* GdSbO2Br2 (space group P4mm): r2SCAN+rVV10 total spin moment 0.00 μB per formula unit
* monoclinic WCu4O5 (space group C2, #5): r2SCAN total spin moment per formula unit 0.00 μB
* cubic In2CoSc (space group Fm-3m, #225): r2SCAN net magnetic moment 0.00 μB per formula unit
* Fe2CH4S3 (space group Cmcm): r2SCAN+rVV10 net moment 0.00 μB per formula unit
* hexagonal palladium silicide (space group P-62m, #189): r2SCAN total spin moment 0.00 μB per formula unit
* monoclinic HgBi2Na4O8 (space group P2, #3): r2SCAN total magnetic moment per formula unit 0.00 μB
* hexagonal Y2NaRbO4 (space group P6_3/mmc, #194): r2SCAN magnetic moment 0.00 μB/formula unit
* CsCl-type AgGd (space group Pm-3m, #221): PBE total spin moment 0.00 μB per formula unit